Calculated properties

Calculations on spinel Zr3N4 with r2SCAN shifted to the HSE06 gap yield a direct absorption at 589 nm of 0.92 per μm and an efficiency of an ideal solar cell 0.5 μm thick by direct absorption of 16.6 %.
Calculations on Cs2AgBiBr6 [Fm-3m] with r2SCAN shifted to the HSE06 gap with spin–orbit coupling yield a direct absorption at 589 nm of 0.00 per μm and an efficiency of an ideal solar cell 0.5 μm thick by direct absorption of 9.6 %.
Calculations on YNb6Cl18 [R-3] with r2SCAN+rVV10 shifted to the HSE06 gap yield a direct absorption at 589 nm of 3.1 per μm.
With r2SCAN shifted to the HSE06 gap with spin–orbit coupling, we obtain for SrPo [Fm-3m] a direct absorption at 589 nm of 3.4 per μm and an efficiency of an ideal solar cell 0.5 μm thick by direct absorption of 21.6 %.
With r2SCAN+rVV10 shifted to the HSE06 gap, we obtain for spinel Lu2CdSe4 a direct absorption at 589 nm of 1.2 per μm and an efficiency of an ideal solar cell 0.5 μm thick by direct absorption of 21.1 %.
Calculations on Pa(BH4)3 [Fm-3c] with r2SCAN shifted to the HSE06 gap yield a direct absorption at 589 nm of 9.4 per μm and an efficiency of an ideal solar cell 0.5 μm thick by direct absorption of 31.4 %.